Simulation summary

Q: What does r2SCAN+U give for CaNi2F6 (space group P-31m) (at T = 300 K)?
A: The size of cubic forces relative to harmonic forces in per cent for classical thermal motion is 21, the 4ph percentage of the scattering rate of heat-carrying modes is 8 and the tunnelling contribution as a percentage of thermal conductivity is 5.